- CsCl-type CoSi: PBEsol unit-cell volume (Z = 1) 20.86 Å³
- Ge1 P4 Si2 (I4/m, no. 87): r2SCAN unit-cell volume (56 atoms) 1562 Å³
- BaPd2Ge (R-3m): LDA unit cell volume (hexagonal axes) 265.9 Å³, number of formula units Z 3
- antiperovskite K₃AuO: rev-vdW-DF2 cell volume (Z = 1) 142.7 Å³, volume per atom 28.53 Å³
- In1 P2 S7 Tl1 (C2, no. 5): r2SCAN+rVV10 volume of the conventional unit cell (Z = 2) 535.3 Å³, volume per atom 24.33 Å³
- O2 Pb1 (Pnnm, no. 58): PBEsol volume of the unit cell 85.11 Å³, number of formula units Z 2, volume per atom 14.18 Å³
- LiBaAs (P-6m2): r2SCAN+rVV10 cell volume (3 atoms) 80.40 Å³, volume per atom 26.80 Å³
- Al1 Au1 Hf1 (P6̄m2, no. 187): optPBE-vdW volume of the conventional unit cell 55.18 Å³, number of atoms in the cell 3, volume per atom 18.39 Å³